TlP<sub>2</sub>IO<sub>8</sub> (space group #12) was studied in r2SCAN meta-GGA, where its conventional cell volume equals 374.4 Å³ and its number of atoms in the cell equals 24.

La<sub>2</sub>Ni<sub>4</sub>ZnTl<sub>3</sub> (space group #115) was studied in MACE-MPA-0 (machine-learned potential), where its unit cell volume (Z = 1) equals 211.1 Å³.